Calculations on Os1 Se1 Si1 (space group P21/c) with DFT-r2SCAN yield a unit cell volume (12 atoms) of 199.9 Å³ and a volume per atom of 16.66 Å³.
Calculations on Nb1 O4 Sc1 (space group P-4m2) with DFT-PBEsol yield a unit cell volume (6 atoms) of 62.17 Å³.
With r2SCAN+rVV10, we obtain for C7H5AgN2 (space group P21/c) a unit cell volume of 593.4 Å³ and a number of formula units Z of 4.
Calculations on B1 RbF with revPBE yield a unit cell volume of 204.3 Å³, a number of formula units Z of 4 and a volume per atom of 25.54 Å³.
With DFT-HSE06, we obtain for Ag2 Cd1 S3 Si1 Te1 (space group Cm) a unit cell volume of 391.6 Å³ and a number of formula units Z of 2.
With PET-OMAD-S (machine-learned potential), we obtain for S1 Te1 Zn2 (space group P3m1) a unit cell volume of 93.99 Å³, a number of formula units Z of 1 and a volume per atom of 23.50 Å³.
Calculations on rock-salt ZnS with DFT-PBEsol yield a unit cell volume (8 atoms) of 126.7 Å³.
With DFT-r2SCAN, we obtain for Co1 Mn1 O4 (space group Imma) a unit cell volume of 250.8 Å³ and a number of atoms in the cell of 24.
Calculations on K3BeF5 (space group P-43m) with DFT-HSE06 yield a unit cell volume (Z = 1) of 155.4 Å³.
With DFT-r2SCAN, we obtain for Ga6 Nb1 Zr1 (space group P4/mmm) a unit cell volume of 131.2 Å³, a number of formula units Z of 1 and a volume per atom of 16.40 Å³.
Calculations on Os2 Si2 Y1 (space group I4/mmm) with DFT-PBE yield a unit cell volume of 168.5 Å³ and a number of formula units Z of 2.
Calculations on Ni7 Pt3 (space group Amm2) with PET-OMat-S (machine-learned potential) yield a unit cell volume of 247.1 Å³ and a number of formula units Z of 2.